OsTlO₃ in R3̄ was studied in SevenNet-0 (machine-learned potential) (remark: doubtful: it relaxed to a cell whose proportions differ from the given one's by over 8%), where its unit cell volume (hexagonal axes, Z = 6) equals 587.8 Å³ and its volume per atom equals 19.59 Å³.
Within r2SCAN meta-GGA, EuBi₂O₄I in P4/mmm is found to have a unit-cell volume (8 atoms) of 151.0 Å³.
CsCl-type CsAu in Pm3̄m was studied in r2SCAN+rVV10, where its cell volume equals 74.44 Å³ and its number of atoms in the cell equals 2.
Within r2SCAN meta-GGA, HfTi2Rh in P4/mmm is found to have a unit cell volume of 67.92 Å³ and a number of atoms in the cell of 4.
Within DFT (PBEsol), Y₄InAl in P6̄m2 is found to have a conventional cell volume of 158.8 Å³ and a number of formula units Z of 1.
Within WC, TaWN₂ in P3̄m1 is found to have a conventional cell volume of 124.2 Å³, a number of atoms in the cell of 12 and a volume per atom of 10.35 Å³.
Nb2O2(Se2O5)(SeO3)2 in Pc was studied in r2SCAN+rVV10, where its cell volume V (38 atoms) equals 535.4 Å³.
1201-type Sr₂CuTlO₅ was studied in MACE-MPA-0 (machine-learned potential), where its volume of the conventional unit cell equals 127.0 Å³ and its number of atoms in the cell equals 9.
Zr₅VC₂N₄ in P6̄m2 was studied in PET-OMAD-S (machine-learned potential), where its volume of the unit cell equals 137.8 Å³ and its number of atoms in the cell equals 12.
Within r2SCAN+U, RbFeMo₂O₈ in P3̄ is found to have a conventional cell volume of 206.0 Å³ and a number of formula units Z of 1.
W15Co in Pm-3m was studied in PET-OMat-S (machine-learned potential), where its volume of the conventional unit cell equals 254.6 Å³ and its number of atoms in the cell equals 16.
Within r2SCAN meta-GGA, Ti₄CN₃ in R3̄m is found to have a conventional cell volume (hexagonal axes, Z = 3) of 231.4 Å³.